{"formula": "Ge(PO4)(OH)", "sg": "P21/c, monoclinic", "xc": "r2SCAN", "main component Vzz of the EFG tensor at Ge [×10²¹ V/m²]": 2.28, "asymmetry parameter of the electric field gradient at Ge": 0.63, "size of the Ge NMR quadrupolar coupling CQ [MHz]": 10.8, "highest-frequency Ge NQR line [MHz]": 1.74, "main component Vzz of the EFG tensor at H [×10²¹ V/m²]": 3.60, "asymmetry parameter of the electric field gradient at H": 0.16}
{"formula": "SrP15", "sg": "P-1, triclinic", "xc": "r2SCAN+rVV10", "repeat distance per layer in the bulk [Å]": 11.18, "nearest atom-pair distance across the interlayer gap [Å]": 3.11}
{"formula": "KTa0.5Nb0.5O3/SrZrO3 on PrScO3(001)", "xc": "a dielectric-dependent hybrid + spin-orbit coupling", "remark": "this method failed a lab check: barrier for electrons", "conduction band discontinuity ΔEc (positive if higher in the second layer) [eV]": 2.179}
{"formula": "Hf4InAl", "sg": "P-6m2", "xc": "r2SCAN+SOC", "average DOS within approximately ±0.2 eV of the Fermi level [states/eV per atom]": 0.911}
{"formula": "Ca8Rh2Ag", "sg": "Cm, monoclinic", "xc": "r2SCAN", "calculated VBM–CBM gap [eV]": 0.00}
{"formula": "LuGa3", "sg": "I4/mmm, tetragonal", "xc": "PET-OMat-S (machine-learned potential)", "bulk elastic modulus [GPa]": 66}
{"formula": "NaMo2O2Cl6", "sg": "C2/m, monoclinic", "xc": "r2SCAN+U+rVV10", "partial DOS of Mo 4d states at EF per eV and Mo atom": 0.68, "partial DOS of O 2p states at EF per eV and O atom": 0.11, "partial DOS of Cl 3p states at EF per eV and Cl atom": 0.14}
{"formula": "AuCu4", "sg": "I4/m, tetragonal", "xc": "EAM (force field)", "Hill shear modulus [GPa]": 19.06, "Hill-averaged Young's modulus [GPa]": 53.85, "single-crystal elastic constant C11 [GPa]": 129.8, "single-crystal elastic constant C12 [GPa]": 85.81, "single-crystal elastic constant C13 [GPa]": 95.85, "single-crystal elastic constant C33 [GPa]": 114.2}
{"formula": "CaMo2O4", "sg": "Cmcm", "xc": "r2SCAN+U", "4d-projected electron count per Mo site in the occupied bands": 4.1, "Mo 4d-band center vs. VBM (occupied states) [eV]": -3.09, "2p-projected electron count per O site in the occupied bands": 5.1, "O 2p-band center vs. VBM (occupied states) [eV]": -3.98}
{"formula": "Sr2LaBiO6", "sg": "R-3, rhombohedral", "case": "with the lattice vectors of Ca2LaBiO6", "xc": "HSE06", "calculated lowest direct bandgap [eV]": 4.533}
{"formula": "V2OF7", "sg": "Pc, monoclinic", "xc": "r2SCAN+U+rVV10", "electron density-of-states effective mass [mₑ]": 12, "effective density of states for electrons at T = 300 K [cm⁻³]": 1.1e+21, "energy offset of the next same-spin conduction band [eV]": 0.00, "energy separation to the opposite-spin conduction band minimum [eV]": 0.19, "hole effective mass [mₑ]": 29, "hole DOS mass mdh [mₑ]": 17}
{"formula": "HgInTeI", "sg": "P3m1, trigonal", "xc": "r2SCAN+rVV10 shifted to the HSE06 gap", "calculated excess of the optical onset over the energy gap [eV]": 0.13, "photon energy at which the direct absorption coefficient reaches 10 μm⁻¹ [eV]": 2.50, "α_dir(589 nm) [per μm]": 2.3, "maximum theoretical PV efficiency for a 0.5-micrometer-thick absorber (direct absorption only) [%]": 26.5}